DFT results

DFT-PBEsol predicts that B2PSb (P-4m2) (+3.38% shear strain between [110] and [001]) (remark: without LO-TO splitting) has a highest-frequency Γ mode without LO–TO splitting of 710 cm^-1.
DFT-PBEsol gives a neutral indium-on-antimony antisite defect (In_Sb) (4-fold site) in Au5Ag2In6Sb2 (P1, no. 1) (supercell of 30 atoms) an average outward movement of the atoms coordinating the defect site of -0.005 Å and a maximum atomic displacement in the host lattice of 0.063 Å.